Calculated properties

Task: estimate the PET-OMat-S (machine-learned potential) result for Pd2 Pt1 Ru1 Si8 in Pmm2.
Answer: volume of the conventional unit cell (Z = 1) 190.8 Å³

Task: estimate the DFT (r2SCAN) result for Bi2 Eu1 in Cmcm.
Answer: conventional cell volume 384.1 Å³ and number of atoms in the cell 12

Q: What does PBE+rVV10L give for MoTaW2 in P4/mmm?
A: The unit-cell volume (4 atoms) is 65.54 Å³.

Q: What does SevenNet-l3i5 (machine-learned potential) give for Sc3Al2InN6 in Pmm2?
A: The volume of the conventional unit cell (Z = 1) is 130.7 Å³ and the volume per atom is 10.89 Å³.